{"compound": "MgHf", "space_group": "Pmmn", "method": "r2SCAN", "number of 5d electrons per hafnium atom in filled states": 3.3, "mean energy of the filled hafnium 5d states measured from the Fermi level [eV]": -1.61}